DFT results

AgPd3Te6 (space group R3) / r2SCAN+rVV10 / Pd–Te nearest-neighbor distance 2.70 Å / Ag–Te nearest-neighbor distance 2.77 Å
PaO2 (space group Fm-3m) / r²SCAN / Pa–O nearest-neighbor distance 2.35 Å
Pd3Cu (space group I4/mmm) / r²SCAN / Pd–Cu nearest-neighbor distance 2.70 Å / smallest palladium–palladium separation d_min 2.70 Å
V14MoRh (space group No. 123) / r²SCAN / smallest vanadium–vanadium separation d_min 2.58 Å / V–Mo nearest-neighbor distance 2.60 Å / V–Rh nearest-neighbor distance 2.60 Å